First-principles data

FeNiPtCu (I-4m2) | r²SCAN | local magnetic moment on Fe 3.30 Bohr magnetons | local magnetic moment on Ni 0.71 Bohr magnetons | local magnetic moment on Pt 0.33 Bohr magnetons | local magnetic moment on Cu 0.05 Bohr magnetons
BaCaNi (P2₁/m), +1% uniaxial strain along [100] | PBEsol | lowest optical-branch frequency at the BZ center (negative for an imaginary mode) 50.33 1/cm
CoP₂ (P2₁/c) | r²SCAN | phonon thermal conductivity κ_ph in the direction where it is highest, from the Boltzmann equation with r2SCAN at 300 K 64.69 W m⁻¹ K⁻¹
rock-salt BaSe (Fm-3m) | r2SCAN+rVV10 and r2SCAN | differential Raman cross section per unit volume of the strongest line 0 ×10⁻⁹ per cm per sr | Raman efficiency summed over all modes 0 ×10⁻⁹ per cm per sr | average electronic contribution to the dielectric constant 4.80; vs lab value: electronic permittivity = 4.9 (rock-salt)
SnAsSe₃, two-dimensional structure, two layers, parallel, Se over a deeper Se | LDA | average DOS within approximately ±0.2 eV of the Fermi level 0.517 states/eV per atom
Zr₂Ti₂Fe₂As₃ (Amm2) | SevenNet-l3i5 (machine-learned potential) | cell volume per atom 15.8 Å³/atom
Zr₅ZnBi₃ (P6₃/mcm) | r²SCAN | cell volume per atom 22.1 Å³/atom
Na₃U₂NpN₆ (C2/m) | r²SCAN | average QTAIM atomic volume of Na 9.1 Å³ | average QTAIM atomic volume of U 16.8 Å³ | average QTAIM atomic volume of Np 17.3 Å³ | average QTAIM atomic volume of N 16.9 Å³
ZnFe5O8 (F-43m) | r²SCAN | ΔH_f -1.64 eV per atom
olivine-type Mg₂SiSe₄, antisite Si on the Se sublattice, site 8d at 0.17 0.52 0.25, in the growth that favours it most | r2SCAN with HSE06 band edges (remark: further charges may be stable) | formation energy in the -2 charge state with the Fermi level at the valence band maximum 7.71 eV
GaAlCrF₆ (C2) | HSE06 | maximum absolute local magnetic moment on Cr (atomic-sphere integration) 3.16 Bohr magnetons
TaMnPt₆ (P4/mmm) | r²SCAN (remark: metallic, and in good metals electrons carry most of the heat) | bulk-to-shear modulus ratio 2.44 | speed of longitudinal sound waves 4.50 km s⁻¹ | v_t 2.32 km s⁻¹ | average sound speed v_avg 2.60 km s⁻¹ | Θ_D 311 K | κ_min 0.82 W m⁻¹ K⁻¹
YBiO4 (P2/c) | r2SCAN with HSE06 band edges | p-type limit of E_F − E_V 1.23 eV | n-type pinning energy below the conduction band minimum -0.18 eV
InSe(0001) [P6₃/mmc] with an orthorhombic PtSi(101) overlayer | r2SCAN+rVV10 | closest atomic contact across the interface 2.67 angstrom | interface dipole 0.415 eV
Co3Ni13 (Amm2) | r²SCAN | mean net atomic charge of Co from Bader analysis 0.18 e | mean net atomic charge of Ni from Bader analysis -0.04 e
Ca₂InPN₄ (I-4) | r²SCAN | bulk elastic modulus 111 GPa
NaTlNpCl₆ (P-31c) | r2SCAN+U | Na-site V_zz 0.131 ×10²¹ V/m² | (V_xx − V_yy)/V_zz at the Na site 0.00 | absolute value of the nuclear quadrupole coupling constant of sodium 0.330 MHz | highest Na NQR frequency 0.165 MHz | Tl-site V_zz -1.08 ×10²¹ V/m² | (V_xx − V_yy)/V_zz at the Tl site 0.00
CaGaN (P4/nmm) | r2SCAN with spin–orbit coupling (remark: The undoped crystal's own electrons and holes change the coefficient by 10 μV/K or more up to 10²¹ per cm³ at 300 K, up to 10²¹ at 600 K and up to 10²¹ at 900 K, and the second set's often at heavier doping and lower temperature too. Those values, of which some even have their sign reversed, hang on the overlap, and on giving electrons and holes the same relaxation time. r2SCAN can close a real gap. HSE06 gives these bands no gap) | undoped Seebeck coefficient at 300 K -6 μV K⁻¹ | undoped Seebeck coefficient at 600 K -11 μV K⁻¹ | undoped Seebeck coefficient at 900 K -17 μV K⁻¹
SrCd₃Br₈ (R-3m) | HSE06 | calculated band gap 3.96 eV
La₂RhSi₃ (P6/mmm) | r²SCAN | real part ε_1 of the complex permittivity for 633 nm light 3.9 | imaginary part of the dielectric constant at a wavelength of 633 nm 18
LaBS₃ (C2/m) | r²SCAN | mean net atomic charge of La from Bader analysis 1.97 e | mean net atomic charge of B from Bader analysis 1.65 e | mean net atomic charge of S from Bader analysis -1.21 e
SrLaO₄ (Cm), +1.5% biaxial strain in the (100) plane | r²SCAN (remark: without LO-TO splitting) | highest phonon wavenumber at q = 0 (without LO–TO splitting) 1023 1/cm
MgTaRhIr (I-4m2) | r²SCAN | ΔH_f -0.66 eV per atom
C12H14O10 (P-1) | r2SCAN+rVV10 | ΔH_f -0.63 eV per atom
Cu3Au(111) on HfO2(210) (polar orthorhombic hafnia structure) | r2SCAN+rVV10 | interlayer distance at the interface 1.99 angstrom
HfO₂ with a crystalline Zr₃HfC₄ overlayer, with 7 O/nm² at the interface | r2SCAN with HSE06 band edges (remark: a learned potential made the glass; doubtful) | barrier height Φ_Bp 4.392 eV
Hf₂GaO (R3m), on the lattice of Ti2GaO | r²SCAN | average DOS within approximately ±0.2 eV of the Fermi level 0.726 states/eV per atom | Fermi-surface average of v_F 2.722 10⁵ m/s
Ti₂SnO₆ (P-31m), (10-11) slab, 12.4 Å film | r2SCAN+D3(BJ)-ATM | E_vac − E_VBM 7.65 eV
wilkmanite (Ni₃Se₄) | r²SCAN | reflectance at 450 nm 51 % | reflectance at 550 nm 60 % | reflectance at 633 nm 64 % | reflectance at 650 nm 64 %
CsFe2S3 (Cmcm), at 300 K | r2SCAN+rVV10 | median free path ℓ of the phonons that carry heat 14 nm | median heat-carrier speed 2.0 km s⁻¹ | median phonon lifetime (heat-carrying modes) 6.2 ps
Bi₂CoPd₃O₈ (P-1) | r2SCAN+U | reflectance at 450 nm 31 % | reflectance at 550 nm 28 % | reflectance at 633 nm 27 % | reflectance at 650 nm 27 %
CsK₄Pu₃O₁₂ (C2/m) | r2SCAN+U | minimum Pu–O interatomic distance 1.80 angstrom | minimum Cs–O interatomic distance 2.65 angstrom | minimum K–O interatomic distance 2.72 angstrom